First-principles data

[PBE] SmPd2O4 in #88: calculated density = 8.07 g/cc, energy relative to competing phases = -57 meV atom⁻¹, DOS(EF) = 0.66 per eV per atom
[r2SCAN+rVV10] lithium hydroxide in #99: calculated density = 1.64 g/cc, energy relative to competing phases = 134 meV atom⁻¹, cohesive energy = 3.80 eV per atom [measured: LiOH (P4/nmm): cohesive energy = 1111.1 kJ/mol (298 K); LiOH (tetragonal, P4/nmm): density = 1.45 g/cm³]
[r2SCAN] Ir2ZnB2 in #139: calculated density = 14.10 g/cc, energy relative to competing phases = -82 meV atom⁻¹, cohesive energy = 5.97 eV per atom, DOS(EF) = 0.133 per eV per atom
[r2SCAN+rVV10] CrAsTe3 in R3m: calculated density = 6.39 g/cc, energy relative to competing phases = 16 meV atom⁻¹, cohesive energy = 3.08 eV per atom
[r2SCAN+U] Ca3Co5O10 in #12: calculated density = 4.95 g/cc, energy relative to competing phases = 110 meV atom⁻¹
[r2SCAN] LiSnP in R-3m: calculated density = 3.86 g/cc, energy relative to competing phases = 70 meV atom⁻¹, cohesive energy = 3.08 eV per atom
[PBE] CsCl-type GdZn: calculated density = 7.88 g/cc, cohesive energy = 2.75 eV per atom, DOS(EF) = 1.05 per eV per atom [measured: density = 7.923 g/cm³ (CsCl type, powder, 302 K, X-ray diffraction)]
[PBE] In6Te2Se7 in #157: calculated density = 5.20 g/cc, energy relative to competing phases = 32 meV atom⁻¹, cohesive energy = 2.93 eV per atom
[r2SCAN] Ir3ZnGa2 in #123: calculated density = 15.78 g/cc, energy relative to competing phases = 7 meV atom⁻¹, cohesive energy = 5.16 eV per atom, DOS(EF) = 0.171 per eV per atom
[r2SCAN+rVV10] YTe5 in #129: calculated density = 6.44 g/cc, cohesive energy = 3.48 eV per atom, DOS(EF) = 0.38 per eV per atom
[r2SCAN+rVV10] NaC8 in #191: calculated density = 2.10 g/cc, energy relative to competing phases = 13 meV atom⁻¹, cohesive energy = 6.97 eV per atom, DOS(EF) = 0.19 per eV per atom
[r2SCAN+rVV10] LiCu3HfS4 in #215: calculated density = 4.91 g/cc, energy relative to competing phases = 69 meV atom⁻¹, cohesive energy = 4.60 eV per atom